Ag1 Au3 In2 in C2/m by PET-OMat-S (machine-learned potential) -> cell volume 241.0 Å³, number of atoms in the cell 12